Computed values

With r2SCAN, we obtain for Ba2CoPtN in P4/mmm, no. 123 an interband ε2 (0.5 eV) of 14, an interband ε2 (0.75 eV) of 11, an interband ε2 (1 eV) of 11, an interband ε2 (1.25 eV) of 12, an interband ε2 (1.5 eV) of 11 and an interband ε2 (2 eV) of 16.
Calculations on Nb5VRu6 in Immm, no. 71 with r2SCAN yield an interband ε2 (3 eV) of 30 and an interband ε2 (5 eV) of 15.
Calculations on Pt4B in I41/amd, no. 141 with r2SCAN yield an interband ε2 (0.5 eV) of 103, an interband ε2 (0.75 eV) of 61, an interband ε2 (1 eV) of 33, an interband ε2 (1.25 eV) of 23, an interband ε2 (1.5 eV) of 20 and an interband ε2 (2 eV) of 15.
Calculations on Au3Sn2 in P-3m1, no. 164 with r2SCAN yield an interband ε2 (3 eV) of 8.0 and an interband ε2 (5 eV) of 3.9.
Calculations on Ti4TaMn5 in P4/mmm with r2SCAN yield an interband ε2 (3 eV) of 23 and an interband ε2 (5 eV) of 13.
Calculations on ordered Hf0.75Ti0.25P in P3m1, no. 156 with r2SCAN yield an interband ε2 (3 eV) of 9.9 and an interband ε2 (5 eV) of 9.8.
Calculations on Zr3Pd12Al in P4/mmm, no. 123 with r2SCAN yield an interband ε2 (0.5 eV) of 17, an interband ε2 (0.75 eV) of 18, an interband ε2 (1 eV) of 14, an interband ε2 (1.25 eV) of 20, an interband ε2 (1.5 eV) of 29 and an interband ε2 (2 eV) of 45.
With r2SCAN, we obtain for Ti3Ta3N in Fd-3m, no. 227 an interband ε2 (0.5 eV) of 119, an interband ε2 (0.75 eV) of 67, an interband ε2 (1 eV) of 53, an interband ε2 (1.25 eV) of 41, an interband ε2 (1.5 eV) of 33 and an interband ε2 (2 eV) of 27.